First-principles data

According to r²SCAN+rVV10 and r²SCAN, AgIn₃P₂Se₂ (space group P4̄m2, No. 115) has a largest thickness-shear coupling k² of 1.3 %, a maximum e31,f of a clamped film of 0.21 C/m2 and a largest energy harvesting figure of merit e31,f²/ε of 0.4 GPa.

According to HSE06+D3(BJ), a neutral V_S center (site 7 of 7) in WMo₃S₇Te (space group Pm, No. 6) (24-atom cell, from the pure elements) (remark: doubtful: it includes the strain energy of another functional's geometry) has a defect formation enthalpy ΔHf of 4.00 eV.